Simulation summary

r²SCAN run on LaCrB4 [No. 55] finished: La-5d N(EF) per eV per La atom = 0.12, La-4f N(EF) per eV per La atom = 0.011, Cr-3d N(EF) per eV per Cr atom = 0.11, B-2p N(EF) per eV per B atom = 0.013
r2SCAN+rVV10 run on La6AsTe3S2 [No. 12] finished: mean atoms-in-molecules (AIM) charge on La = 1.53 e, mean atoms-in-molecules (AIM) charge on As = -1.89 e, mean atoms-in-molecules (AIM) charge on Te = -1.36 e, mean atoms-in-molecules (AIM) charge on S = -1.61 e
r²SCAN run on MgIrIn [No. 47] finished: density of states at the Fermi level = 0.30 per eV per atom
r²SCAN run on Ag2Sn2Bi [P4/mbm] finished: reflectance at a wavelength of 450 nm = 76 %, reflectance at a wavelength of 550 nm = 79 %, reflectance at a wavelength of 633 nm = 79 %, reflectance at a wavelength of 650 nm = 80 %